First-principles data

Crystal, Space group, Functional, Result
CrRbP2Se2S5, #5, r²SCAN+rVV10, electron effective mass along b 1.4 m_e; effective electron mass at 23° to the ab-plane normal 24 m_e; effective mass of electrons at an angle of 11° to [10−1] 42 m_e
TiUKO5, #15, r²SCAN+U, electron effective mass along b 4.2 m_e; effective mass of electrons at an angle of 11° to [101] 4.3 m_e; effective mass of electrons at an angle of 7° to [10−1] 4.4 m_e
TlIO2Cl2, Cmcm, r²SCAN+rVV10, conduction-band effective mass along a 0.20 m_e; electron m* (∥ c) 0.34 m_e; electron effective mass along b 26 m_e
CsGdMgSe3, Cmcm, r²SCAN+rVV10, electron m* (∥ c) 9.6 m_e; conduction-band effective mass along a 17 m_e
Np2MgRb2Se6, #12, r²SCAN+rVV10, conduction-band effective mass along a 17 m_e; electron effective mass along b 18 m_e
NpBiLi2Te4, #10, r²SCAN+rVV10, electron effective mass along b 0.21 m_e; m_e* at 3° from c 0.31 m_e; CB effective mass m_e* at 3° from the a* direction 1.2 m_e
LiSr2C3H, P4/mbm, r²SCAN, m_n* parallel to the (001) plane 1.1 m_e; electron m* (∥ c) 0.67 m_e
ordered Cs0.5K0.5I, #166, r²SCAN+rVV10, m_n* parallel to the (001) plane 0.36 m_e; electron m* (∥ c) 0.35 m_e
RhSrF6, #148, r²SCAN, electron m* (∥ c) 26 m_e
RhAg2LiBr6, #146, r²SCAN+rVV10, m_n* parallel to the (001) plane 3.1 m_e; electron m* (∥ c) 4.0 m_e
CdGe(PO4)2, C2/m, r²SCAN, effective mass of electrons at an angle of 10° to [101] 0.40 m_e; electron effective mass along b 0.42 m_e; effective mass of electrons at an angle of 2° to [10−1] 0.47 m_e
Pd2Gd2O5, #84, r²SCAN, m_n* parallel to the (001) plane 2.0 m_e; electron m* (∥ c) 1.2 m_e
ordered W0.5Mo0.5SeS, #164, r²SCAN+rVV10, m_n* parallel to the (001) plane 0.29 m_e
RuSi4P4, #1, r²SCAN, m_e* at 31° from c 0.23 m_e; effective electron mass at 43° to the ab-plane normal 0.46 m_e; electron effective mass m* along a direction tilted 26° from the reciprocal axis b* 2.9 m_e
AlGeS, #166, r²SCAN+rVV10, m_n* parallel to the (001) plane 0.48 m_e; electron m* (∥ c) 0.82 m_e
SnPbTe2, #160, r²SCAN+rVV10, m_n* parallel to the (001) plane 0.30 m_e; electron m* (∥ c) 0.16 m_e